Q: What does r2SCAN give for In substituting for Al (In(Al)) in Al2O3 glass (site-averaged, E_F at the VBM, chemical potentials from tetragonal In and fcc Al) (remark: the same calculation in HSE06 failed its lab check; a learned potential made the glass)?
A: The formation energy in charge state +1 is 4.19 eV, the formation energy in charge state 0 is 4.09 eV, the formation energy in charge state -1 is 8.33 eV and the formation energy in charge state -2 is 11.51 eV.

Q: What does HSE06 give for N on O's site in amorphous Sc2O3 (mean over sites, Fermi level at the valence band's top, against N2 molecules and O2 molecules) (remark: this method failed its lab check; a learned potential made the glass)?
A: The formation energy in charge state +1 is 3.43 eV, the formation energy in charge state 0 is 5.69 eV and the formation energy in charge state -1 is 7.61 eV.

Q: What does r2SCAN give for Pt substituting for Hf (Pt(Hf)) in HfO2 glass (E_F = E_VBM, μ_Pt = E(fcc Pt), μ_Hf = E(hcp Hf), energies per atom, average over sites) (remark: the same calculation in HSE06 failed its lab check; a learned potential made the glass)?
A: The formation energy in charge state +1 is 9.98 eV, the formation energy in charge state 0 is 10.43 eV, the formation energy in charge state -1 is 12.40 eV, the formation energy in charge state -2 is 13.88 eV, the formation energy in charge state -3 is 17.04 eV and the formation energy in charge state -4 is 19.67 eV.

Q: What does r2SCAN give for Be substituting for Si (Be(Si)) in SiO2 glass (site-averaged, E_F at VBM, referenced to hcp Be and elemental Si) (remark: the same calculation in HSE06 failed its lab check; a learned potential made the glass)?
A: The formation energy in charge state 0 is 6.01 eV, the formation energy in charge state -1 is 7.74 eV and the formation energy in charge state -2 is 10.89 eV.